Computed values

Hf5Si3 [P63/mcm], at 600 K by DFT-r2SCAN (remark: metallic, and in good metals electrons carry most of the heat; by r2SCAN, their part is 20 W/(m K) at 300 K; the lattice part leaves out scattering by electrons, so may be too high) → lattice thermal conductivity κL in the a direction 6.2 W/(m K), LTC along the b-axis 6.2 W/(m K), c-axis phonon thermal conductivity kph 13 W/(m K)
Ca₆Ag₃Si₅ [Cm] by DFT-r2SCAN (remark: metallic, and in good metals electrons carry most of the heat) → Pugh ratio (K/G) 1.68, longitudinal speed of sound 5.35 km/s, speed of sound (transverse waves) 3.08 km/s, mean sound velocity vm 3.42 km/s, Debye temperature 358 K, κL,min 0.79 W/(m K)
silicon monotelluride [Cmc2₁] by HSE06 + spin-orbit coupling → Seebeck coefficient Sa of the undoped material at 600 K -596 uV/K, Seebeck coefficient Sa of the undoped material at 900 K -402 uV/K, thermopower S (undoped, b direction, 600 K) -344 uV/K, thermopower S (undoped, b direction, 900 K) -216 uV/K, Sc (undoped, 600 K) -310 uV/K, Sc (undoped, 900 K) -217 uV/K
C16H26NiO2S4 [P-1] by DFT-HSE06 → calculated Eg 3.43 eV